r²SCAN+rVV10 gives C<sub>8</sub>H<sub>10</sub>Br<sub>3</sub>Cu<sub>2</sub>NO<sub>2</sub> (P-1) a volume per atom of 12.0 A^3/atom.
r²SCAN gives a (0001)-oriented Ti<sub>3</sub>O<sub>2</sub> surface (R-3c) (O-terminated, with 3 Ti beneath) an outward displacement of the outermost O atoms relative to the slab centre of -0.22 Å.
r²SCAN predicts that ScGa (P4/mmm) has an interband ε<sub>2</sub> at 3 eV of 16 and an interband ε<sub>2</sub> at 5 eV of 12.
r²SCAN predicts that MgNiRuGa (Pmmm) has a width of the photon-energy range with hyperbolic dispersion of 0.00 eV and an absorptive part ε<sub>2</sub> of the interband dielectric function averaged from 800 to 2500 nm of 24.
r²SCAN gives Ge5SeS4 (C2/m) a Ge 4s contribution to N(E<sub>F</sub>) in states per eV per Ge atom of 0.00, a Ge 4p contribution to N(E<sub>F</sub>) in states per eV per Ge atom of 0.003, a Se 4p contribution to N(E<sub>F</sub>) in states per eV per Se atom of 0.00 and a S 3p contribution to N(E<sub>F</sub>) in states per eV per S atom of 0.00.
r²SCAN predicts that CaAu<sub>2</sub>Al<sub>2</sub> (P4/nmm) has an electronic density of states N(E<sub>F</sub>) with SO coupling of 0.40 per eV per atom.
r²SCAN+rVV10 predicts that Y<sub>8</sub>PTe<sub>4</sub>S<sub>3</sub> (R-3m) has a centroid of the occupied Te 5p PDOS (E<sub>F</sub> = 0) of -4.03 eV, a S 3p orbital occupancy per atom of 4.6 and a centroid of the occupied S 3p PDOS (E<sub>F</sub> = 0) of -5.57 eV.
r²SCAN gives Ag<sub>3</sub>Sc<sub>2</sub>SnSe<sub>6</sub> (C2/m) an absorption cross section per unit volume of a small sphere in water from 400 to 700 nm of 7.2 μm²/μm³ and an absorption cross section per unit volume of a small sphere in water from 700 to 1350 nm of 3.5 μm²/μm³.
r²SCAN gives YC (F-43m) a formation enthalpy of 0.33 eV per atom.
HSE06 gives K2PbHfTe4 (P2/m, No. 10) a volume per atom of 35.4 A^3/atom.
r²SCAN gives CoRhPd (Cmcm) a magnetization M of 1.16 μB per atom.
HSE06 predicts that C11H12O3 (P21) has a theoretical energy gap of 5.24 eV.
PET-OMAD-S (machine-learned potential) gives VMo3B4 (P-1) a bulk modulus B of 280 GPa.
HSE06 + SOC gives electrons in YTaO4 (P21/c) a thermoelectric power (TEP) at 900 K with doping of 1e+18 per cubic centimetre of -658 μV/K, a thermoelectric power (TEP) at 900 K with doping of 1e+19 per cubic centimetre of -460 μV/K, a thermoelectric power (TEP) at 900 K with doping of 1e+20 per cubic centimetre of -263 μV/K and a thermoelectric power (TEP) at 900 K with doping of 1e+21 per cubic centimetre of -81 μV/K.
r²SCAN+rVV10 predicts that KPaP2 (R-3m) has an E above hull of 0.0 meV per atom, a cohesive energy of the solid of 4.76 eV per atom, a crystal density of 5.02 g/cc and a formation energy with SOC of -1.059 eV per atom.
SevenNet-0 (machine-learned potential) gives TiWInC (P6<sub>3</sub>mc) a formation enthalpy of -0.42 eV per atom.
r²SCAN predicts that MnNiAs4 (P2/m) has a Ni quadrupolar coupling magnitude of 4.17 MHz and a max. NQR freq. (Ni) of 2.20 MHz.
HSE06 + SOC gives electrons in MgZn7O8 (P3m1) a thermoelectric power (TEP) at 300 K with doping of 1e+18 per cubic centimetre of -325 μV/K, a thermoelectric power (TEP) at 300 K with doping of 1e+19 per cubic centimetre of -145 μV/K and a thermoelectric power (TEP) at 300 K with doping of 1e+20 per cubic centimetre of -39 μV/K.
DD-RSH-CAM gives the point defect Mo<sub>Te</sub> in ZnMoTeO<sub>6</sub> (P2<sub>1</sub>2<sub>1</sub>2) (remark: further charges may be stable) a (2+/+) double donor level above the valence band of 2.11 eV, a (2+/+) double donor level below the conduction band of 2.91 eV, a (+/0) donor level above the valence band of 2.77 eV, a (+/0) donor level below the conduction band of 2.25 eV, a (0/-) acceptor level above the valence band of 3.53 eV and a (0/-) acceptor level below the conduction band of 1.49 eV.
r²SCAN predicts that ScCoRuIn (F-43m) has a real dielectric function ε<sub>1</sub>(633 nm) of 2.1 and an imaginary dielectric function ε<sub>2</sub>(633 nm) of 15.
r²SCAN+U gives SrSnVO<sub>5</sub> (C2/c) an electron effective mass along b of 2.1 m0 and a m<sub>e</sub>*[100] of 5.0 m0.
r²SCAN+rVV10 with HSE06 band edges predicts that MgS(100) on top of CuGaS<sub>2</sub>(101), coincidence cell 2 has a valence band discontinuity ΔE<sub>v</sub> (positive if higher in MgS) of -0.904 eV and a conduction band discontinuity ΔE<sub>c</sub> (positive if higher in MgS) of 0.747 eV.
MS-B86bl predicts that BaSr<sub>3</sub>Li<sub>4</sub>Sb<sub>4</sub> (C2/m) has a theoretical minimum vertical band gap of 1.192 eV.
r²SCAN with HSE06 band edges gives Si on P's site in MgSiP2 (Pna21) (site 4a at 0.1 0.15 0.4) a (+/0) donor level above the valence band of 0.48 eV, a (+/0) donor level below the conduction band of 2.07 eV, a (0/-) acceptor level above the valence band of 1.18 eV and a (0/-) acceptor level below the conduction band of 1.36 eV.
r²SCAN predicts that famatinite Cu<sub>3</sub>SbS<sub>4</sub> (I-42m) has a vibrational free energy at 50 K of 34 meV per atom, a vibrational free energy at 100 K of 30 meV per atom, a vibrational free energy at 200 K of 11 meV per atom, a vibrational free energy at 298 K of -19 meV per atom, a vibrational free energy at 600 K of -151 meV per atom and a vibrational free energy at 1000 K of -386 meV per atom.
r²SCAN+U gives MnTi<sub>2</sub>GeO<sub>6</sub> (R3) (at T = 300 K) a cubic-to-harmonic force ratio in percent at classical thermal displacements of 16, a percentage of the inverse lifetime of heat-carrying phonons due to four-phonon collisions of 12 and a percentage contribution of tunneling to thermal conductivity of 42.
r²SCAN predicts that Hf3Cu4Si2 (P-62m) has a Hf 5d contribution to N(E<sub>F</sub>) in states per eV per Hf atom of 0.62, a Cu 3d contribution to N(E<sub>F</sub>) in states per eV per Cu atom of 0.11 and a Si 3p contribution to N(E<sub>F</sub>) in states per eV per Si atom of 0.11.
HSE06 gives KInVCl<sub>6</sub> (P-31c) a theoretical energy gap of 2.97 eV.
r²SCAN shifted to the HSE06 gap gives CaGaO<sub>2</sub>Br (C2/m) an optical absorption edge at 1 μm⁻¹ (direct transitions only) of 5.13 eV, a theoretical energy difference ΔE (absorption onset minus band gap) of 0.30 eV, an optical absorption edge at 10 μm⁻¹ (direct transitions only) of 5.81 eV, a direct absorption coefficient at 589 nm of 0.00 per μm and an ideal solar conversion efficiency of a 0.5 micron thick PV cell without phonon-assisted absorption of 0.0 %.
r²SCAN gives V<sub>2</sub>Al<sub>5</sub> (P4/mbm) an average QTAIM charge of V of 0.32 e and an average QTAIM charge of Al of -0.13 e.
r²SCAN + SOC predicts that Ba3NF3 (P21/m) (remark: The undoped crystal's own electrons and holes change the coefficient by 10 μV/K or more up to 10¹⁸ per cm³ at 900 K, and the second set's often at heavier doping and lower temperature too. Those values hang on the gap, and on giving electrons and holes the same relaxation time. r2SCAN usually makes a gap too narrow. HSE06 gives these bands a gap of 2.27 eV) has an intrinsic σ/τ at 900 K of 0.0012 ×10¹⁸ per Ω m s.
r²SCAN predicts that Ca3Ta3NbN8 (R-3m) has a Ca 3d contribution to N(E<sub>F</sub>) in states per eV per Ca atom of 0.14, a Ta 5d contribution to N(E<sub>F</sub>) in states per eV per Ta atom of 0.50, a Nb 4d contribution to N(E<sub>F</sub>) in states per eV per Nb atom of 0.40 and a N 2p contribution to N(E<sub>F</sub>) in states per eV per N atom of 0.096.